First-principles data

| Formula | Space group | Functional | Result |
|---|---|---|---|
| HgCr2S4 | Fd-3m | MACE-MPA-0 (machine-learned potential) | unit-cell volume 1110 Å³; number of atoms in the cell 56 |
| Sn3Au2Ag7 | P3m1, #156 | DFT (PBEsol) | unit cell volume 225.4 Å³; number of atoms in the cell 12 |
| NbMo3C2N2 | Pm | DFT (LDA) | unit-cell volume 80.95 Å³; number of formula units Z 1 |
| FeNiNaO3 | P3m1, #156 | DFT (r2SCAN) | cell volume 60.66 Å³; number of atoms in the cell 6; volume per atom 10.11 Å³ |